DFT (LDA) gives NiSi$_{2}$ (nickel silicide) (space group Fm$\bar{3}$m, no. 225) (shear strain of +3% between the [001] and [110] directions) a density of states within about 0.2 eV of the Fermi level of 0.297 states/eV per atom and a mean Fermi velocity of 6.537 10⁵ m/s.

hybrid DFT (HSE06) predicts that double perovskite La$_{2}$MgZrO$_{6}$ has a calculated band gap of 5.9 eV.

WC gives Al$_{3}$AsSb$_{2}$ (space group P3m1, no. 156) (-1.5% [0001] uniaxial strain) a hole mass (harmonic mean over directions) of 0.193 m_e.

PET-OMAD-S (machine-learned potential) gives CsBiSe$_{2}$ (cesium bismuth selenide) (space group R$\bar{3}$m, no. 166) a bulk modulus of 31 GPa.

DFT (r2SCAN) gives LiMnN (lithium manganese nitride) (space group P2$_{1}$/c, no. 14) a largest atomic moment of 2.67 μB, a magnetisation of 0.00 T, a size of the spin polarisation at Fermi level of 0.0 % and a lead of parallel spins over the best other order of -336.3 meV per magnetic atom.

r2SCAN+rVV10 gives Na2Mg(CO3)2 (space group R-3) a formation energy of -2.1 eV per atom.

PBE0@PBE predicts that ordered Sn$_{0.5}$Si$_{0.5}$O$_{2}$ (space group P2$_{1}$, no. 4) (-1% equibiaxial strain in (010)) has a calculated smallest direct gap of 5.146 eV.

DFT (r2SCAN) predicts that ThCoAl (space group P-62m) has a volume of 19 Å³ per atom.

DFT (r2SCAN) predicts that the Ba-In compound BaIn$_{2}$ (space group Imma, no. 74) has a resistivity at 300 K of 44 μΩ cm.

DFT (PBEsol) predicts that Ag2CuIn (space group P-6m2) has a volume of 17 Å³ per atom.

DFT (PBE) predicts that TiTa$_{2}$C$_{3}$ (titanium tantalum carbide) (space group P$\bar{3}$m1, no. 164) has a density of states within about 0.2 eV of the Fermi level of 0.302 states/eV per atom.

DFT (r2SCAN) predicts that Mo$_{4}$ReP$_{5}$ (molybdenum rhenium phosphide) (space group Amm2, no. 38) has a volume of 14 Å³ per atom.

DFT (r2SCAN) predicts that Li$_{2}$B$_{4}$O$_{7}$ (space group Pmn2$_{1}$, no. 31) has a net magnetic moment of 0.0 μB per atom.

DFT (r2SCAN) gives Mg3Ga (space group P63/mmc) a formation energy of -0.1 eV per atom.

DFT (r2SCAN) gives RaCo$_{2}$ThO$_{6}$ (radium cobalt thorium oxide) (space group P4/mmm, no. 123) (spin polarization neglected) a volume of 12 Å³ per atom.

r2SCAN+U gives Cs$_{3}$Co$_{4}$O$_{8}$ (cesium cobalt oxide) (space group P1, no. 1) a formation energy of -1.3 eV per atom.